| Compound | Space group | Method | Result |
|---|---|---|---|
| GaScS₃ | P31c | r²SCAN+rVV10 | sliding energy barrier 0.45 meV Å⁻² |
| ZrSe2 | P63mc | optB86b-vdW | sliding energy barrier 1.12 meV Å⁻²; sliding energy barrier (higher value if there are two interlayer gaps) 1.12 meV Å⁻² |